DFT results

* Pt<sub>2</sub>S<sub>3</sub>Te (space group No. 156): rVV10 (remark: without LO-TO splitting) highest phonon wavenumber at q = 0 (without LO–TO splitting) 304 cm⁻¹